Task: estimate the r2SCAN+U result for cubic Na2MoTcO6 [Fm-3m].
Answer: cell volume V 458.8 Å³ and number of formula units Z 4

Task: estimate the r²SCAN result for Ca4LuO(BO3)3 [Cm].
Answer: cell volume V (36 atoms) 438.8 Å³ and volume per atom 12.19 Å³

Task: estimate the PBEsol result for orthorhombic Hg5Se2Te3 [Immm].
Answer: cell volume V 509.3 Å³, number of atoms in the cell 20 and volume per atom 25.47 Å³

Q: What does SevenNet-l3i5 (machine-learned potential) give for monoclinic Ti2TaVC4 [C2/m]?
A: The cell volume V is 163.8 Å³ and the number of atoms in the cell is 16.

Q: What does r²SCAN give for orthorhombic BaCaCdPAs [Cmc2_1]?
A: The cell volume V (Z = 4) is 554.1 Å³.

Q: What does r²SCAN give for cubic CaSnF6 [Fm-3m]?
A: The cell volume V is 602.3 Å³ and the number of formula units Z is 4.

Q: What does vdW-DF3-opt2 give for rhombohedral Cd2Zn3S3Se2 [R3m]?
A: The cell volume V (hexagonal axes, 30 atoms) is 691.4 Å³ and the volume per atom is 23.05 Å³.

Task: estimate the r2SCAN+rVV10 result for Sr3GeI8 [C222].
Answer: cell volume V (Z = 2) 1073 Å³